{"formula": "Rb3Lu3Te2S4", "sg": "P-3m1", "xc": "DFT-PBEsol", "PBEsol temperature derivative of pressure at constant volume and 300 K [MPa/K]": 1.92}
{"formula": "delta′-LiAl3", "sg": "Pm-3m", "xc": "DFT-PBEsol", "PBEsol temperature derivative of pressure at constant volume and 300 K [MPa/K]": 3.64}
{"formula": "CrB4", "sg": "Pnnm", "xc": "DFT-PBEsol", "PBEsol temperature derivative of pressure at constant volume and 300 K [MPa/K]": 4.15}
{"formula": "Ti2ReB2", "sg": "P4/mbm", "xc": "DFT-PBEsol", "PBEsol temperature derivative of pressure at constant volume and 300 K [MPa/K]": 4.24}
{"formula": "ScTi2B6", "sg": "P6/mmm", "xc": "DFT-PBEsol", "PBEsol temperature derivative of pressure at constant volume and 300 K [MPa/K]": 3.58}
{"formula": "Ba2CoNbO6", "sg": "Fm-3m", "xc": "DFT-PBEsol", "PBEsol temperature derivative of pressure at constant volume and 300 K [MPa/K]": 4.74}
{"formula": "Th2Au2InAl", "sg": "P-4m2", "xc": "DFT-PBEsol", "PBEsol temperature derivative of pressure at constant volume and 300 K [MPa/K]": 2.53}